First-principles data

With DFT (r2SCAN), we obtain for CaSc4Rh5 (P4/mmm) a Fermi velocity (RMS average) of 7.09 10⁵ m/s, an unscreened plasma frequency along a of 4.32 eV, an intraband plasma frequency for b-axis polarisation of 4.32 eV and an intraband plasma frequency for c-axis polarisation of 4.76 eV. With DFT (r2SCAN), we obtain for MgHfZr (I4mm) a Fermi velocity (RMS average) of 3.90 10⁵ m/s, an unscreened plasma frequency along a of 3.46 eV, an intraband plasma frequency for b-axis polarisation of 3.46 eV and an intraband plasma frequency for c-axis polarisation of 2.33 eV. Calculations on Sc3S4 (scandium sulfide) (Cmmm, #65) with DFT (r2SCAN) yield a Fermi velocity (RMS average) of 6.40 10⁵ m/s, an unscreened plasma frequency along a of 3.27 eV, an intraband plasma frequency for b-axis polarisation of 3.84 eV and an intraband plasma frequency for c-axis polarisation of 3.95 eV. Calculations on TiMoN2 (titanium molybdenum nitride) (Pmmn, #59) with DFT (r2SCAN) yield a Fermi velocity (RMS average) of 3.39 10⁵ m/s, an unscreened plasma frequency along a of 2.16 eV, an intraband plasma frequency for b-axis polarisation of 2.32 eV and an intraband plasma frequency for c-axis polarisation of 2.38 eV.